Computed values

[HSE06] SnCdAg2Se2Te2 (Fmm2, #42): calculated lowest direct bandgap = 0.379 eV
[HISS] Al4GaAsSb4 (R3m, #160): calculated lowest direct bandgap = 0.751 eV, mh* (harmonic average over directions) = 0.194 m₀